DFT results

| formula | space group | case | method | result |
|---|---|---|---|---|
| Ba$_2$GaTaO$_6$ | Fm-3m | evaluated at temperature T = 300 K | r2SCAN | median mean free path of heat carriers 22 nm; median v$_g$ of heat-carrying phonons 3.0 km s⁻¹; median lifetime of heat-carrying phonons 8.3 ps |
| PbZrO3 | P21/m | at 16 GPa | DD-RSH-CAM | calculated E$_g$^dir 4.407 eV |
| BaMg$_2$Sb$_2$ | I4/mmm | evaluated at temperature T = 300 K | r2SCAN+rVV10 | lattice thermal conductivity along the a axis within a single 100 nm grain 2.2 W/m·K; lattice thermal conductivity along the b axis within a single 100 nm grain 2.2 W/m·K; single-grain lattice thermal conductivity κ$_l$ (c axis, 100 nm grain) 0.90 W/m·K |
| Sc$_6$VBi$_2$ | P-62m | - | r2SCAN | unscreened plasma energy of the conduction electrons 1.50 eV; minimum principal-axis bare plasma energy ħω_p,min 1.08 eV; lowest plasmon excitation energy 13.78 eV; solar absorptance at zero transmittance 52 %; light transmittance τ$_v$ of a 10 nm layer 31 %; spectral extent of optical hyperbolicity 0.00 eV |